LiBaLaTeO6 in F-43m | SevenNet-l3i5 (machine-learned potential) | unit cell volume (Z = 4) 529.6 Å³
Sr2IrVO6 in I4/m | PBE | unit cell volume 241.2 Å³ | number of formula units Z 2
Ti3MoCuNi in I4/mmm | CHGNet 0.3.0 (machine-learned potential) | volume of the conventional unit cell 351.2 Å³ | number of atoms in the cell 24
Cu2O in Pn-3m | rigid-ion Morse (force field) | volume of the unit cell (6 atoms) 77.88 Å³
PtFe15 in Pm-3m | MACE-MPA-0 (machine-learned potential) | volume of the unit cell (16 atoms) 195.0 Å³
HfSSe in P3m1 | MACE-MPA-0+D3(BJ) (machine-learned potential) | conventional cell volume (3 atoms) 68.22 Å³
LuCuO3 in Pm-3m | TM | cell volume V (5 atoms) 52.32 Å³
BeCdO2 in P-4m2 | r2SCAN+D3(BJ) | volume of the conventional unit cell 42.36 Å³ | number of formula units Z 1 | volume per atom 10.59 Å³
Pt5Ni4Ag in P4/mmm | PET-OMat-S (machine-learned potential) | volume of the unit cell (10 atoms) 139.6 Å³
HgInAlTe4 in I-4 | MACE-MPA-0 (machine-learned potential) | conventional cell volume 495.2 Å³ | number of formula units Z 2
Ti2MoAl in P4_2/mmc | r2SCAN | conventional cell volume (8 atoms) 127.4 Å³ | volume per atom 15.93 Å³
Ni2CuSn in F-43m | PET-OMat-S (machine-learned potential) | cell volume 214.2 Å³ | number of atoms in the cell 16